First-principles data

compound & symmetry & theory & remark & result \\
\hline
ordered Mg$_{0.5}$Zn$_{0.5}$O & P-4m2, No. 115 & PET-OMat-S+D3(BJ) (machine-learned potential) & - & unit-cell volume 48.06 Å³; number of atoms in the cell 4 \\
GdZn3N3 & P63/mmc & r²SCAN & - & cell volume V (Z = 2) 175.3 Å³ \\
ZnPu$_2$Si$_3$ & Fmmm, No. 69 & r²SCAN & - & volume of the conventional unit cell 940.3 Å³; number of formula units Z 8 \\
Pt$_4$Ge & P4/mbm, No. 127 & r²SCAN & - & cell volume V (Z = 8) 610.4 Å³ \\
AlBP$_2$ & R3m, No. 160 & GGA-PBEsol & - & cell volume V (hexagonal axes) 190.4 Å³; number of atoms in the cell 12 \\
Pt$_3$Ni$_5$Fe$_4$ & Pmmm, No. 47 & r²SCAN & - & cell volume V 148.8 Å³; number of atoms in the cell 12 \\
LiBiTi2O6 & R3 & GGA-PBEsol & - & volume of the unit cell (hexagonal axes) 338.3 Å³; number of formula units Z 3 \\
Pb$_2$Cr$_3$Mo$_3$ & R32, No. 155 & GGA-PBEsol & - & unit cell volume (hexagonal axes) 372.4 Å³; number of atoms in the cell 24 \\
TiGd$_3$O & P-4m2, No. 115 & GGA-PBEsol & doubtful & unit cell volume 107.0 Å³; number of atoms in the cell 5 \\
MoTaCN & Pmm2, No. 25 & r²SCAN+rVV10 & - & cell volume (4 atoms) 42.12 Å³ \\
MoP & P6$_3$/mmc, No. 194 & GGA-PBEsol & - & unit cell volume 56.58 Å³; number of atoms in the cell 4 \\
Ti$_2$I$_3$Cl & Pmn2$_1$, No. 31 & r²SCAN+U+rVV10 & - & cell volume 390.0 Å³; number of formula units Z 2 \\
GaMgLi & P3m1, No. 156 & r²SCAN & - & conventional cell volume 52.56 Å³; number of formula units Z 1 \\
AlScN$_2$ & P4/mmm, No. 123 & LDA & - & volume of the conventional unit cell 38.91 Å³; number of formula units Z 1 \\
ErHBr$_2$ & P6$_3$/mmc, No. 194 & HSE06+D3(BJ) & - & unit cell volume (Z = 2) 165.5 Å³ \\
LuOCl & R-3m, No. 166 & r²SCAN & - & unit cell volume (hexagonal axes, 18 atoms) 342.0 Å³; volume per atom 19.00 Å³ \\
BaCoRhAs2 & I-4m2 & r²SCAN & - & cell volume (Z = 2) 209.6 Å³ \\
Hg$_5$CdTe$_6$ & P31m, No. 157 & r²SCAN & - & volume of the unit cell 426.9 Å³; number of atoms in the cell 12 \\
rock-salt TiN & - & SevenNet-l3i5 (machine-learned potential) & - & unit cell volume 76.82 Å³; number of atoms in the cell 8 \\
CaYSe2 & R-3m & r²SCAN & - & unit cell volume (hexagonal axes, 12 atoms) 296.8 Å³ \\
InIr$_2$Ca$_6$ & Immm, No. 71 & r²SCAN & - & conventional cell volume 1016 Å³; number of atoms in the cell 36 \\
CsLaSi2O6 & P4/mmm & r²SCAN & - & volume of the unit cell 108.5 Å³; number of atoms in the cell 10 \\
In$_4$AgAu & P4/mmm, No. 123 & r²SCAN+SOC & - & unit cell volume 142.0 Å³; number of atoms in the cell 6 \\
BiS & P-3m1, No. 164 & LDA & - & conventional cell volume (12 atoms) 310.1 Å³ \\
NbKO$_3$ & P4mm, No. 99 & MACE-MPA-0 (machine-learned potential) & - & unit cell volume (5 atoms) 68.70 Å³; volume per atom 13.74 Å³ \\
Pd$_3$Co$_2$MnTi$_3$Zr$_3$ & Cmm2, No. 35 & GGA-PBEsol & doubtful: it relaxed to a cell whose proportions differ from the given one's by over 8% & volume of the unit cell 364.2 Å³; number of atoms in the cell 24; volume per atom 15.18 Å³ \\
ordered Ga$_{0.25}$Al$_{0.75}$Bi & P-4m2, No. 115 & PET-OMat-S (machine-learned potential) & - & cell volume V 269.5 Å³; number of atoms in the cell 8 \\
NbNi6Cd & P4/mmm & HISS & - & cell volume V (8 atoms) 96.59 Å³ \\
Tl2VI4 & Pbam & GGA-PBE & - & unit cell volume 587.0 Å³; number of formula units Z 2 \\
Na2CaZnF6 & Fm-3m & r²SCAN & - & cell volume (40 atoms) 582.2 Å³ \\
Ti$_4$C$_3$ & I4/mmm, No. 139 & MACE-MPA-0 (machine-learned potential) & - & cell volume V 160.9 Å³; number of atoms in the cell 14 \\
Pt$_2$Pd$_4$La$_2$Ge & I4/mmm, No. 139 & r²SCAN & - & cell volume (18 atoms) 347.8 Å³; volume per atom 19.32 Å³ \\